Computed values

ScNiSn (Pnma) by r2SCAN -> total magnetic moment per atom 0.00 μB per atom
orthorhombic Mn3B4 (Immm, #71) by LDA -> total magnetic moment per atom 0.25 μB per atom
triclinic Na32Mn7GaO32 (P1, #1) by r2SCAN+U (remark: the magnetic order is undecided) -> total magnetic moment per atom 0.28 μB per atom
TlCuNpS3 (Cmcm) by r2SCAN -> total magnetic moment per atom 0.50 μB per atom
trigonal KCdCrBr6 (P312, #149), biaxial ε∥ = -1%, (0001) plane by LDA -> total magnetic moment per atom 0.33 μB per atom
cubic Cr3Co (Pm-3n, #223) by r2SCAN -> total magnetic moment per atom 0.02 μB per atom
triclinic RbCrSn2Cl8 (P-1, #2) by r2SCAN+U+rVV10 -> total magnetic moment per atom 0.00 μB per atom
monoclinic C14H20CuF12N2O2 (P2/c, #13) by EV93 -> total magnetic moment per atom 0.02 μB per atom
chalcopyrite BeSnP2 by r2SCAN+rVV10 -> total magnetic moment per atom 0.00 μB per atom
HfAl2Mn3 (P4/mmm) by PBEsol (remark: doubtful: it relaxed to a cell whose proportions differ from the given one's by over 8%) -> total magnetic moment per atom 0.78 μB per atom
tetragonal CoTiN (P4/nmm, #129) by r2SCAN (remark: the magnetic order is undecided) -> total magnetic moment per atom 0.58 μB per atom
orthorhombic BaAg2SiSe4 (I222, #23) by r2SCAN -> total magnetic moment per atom 0.00 μB per atom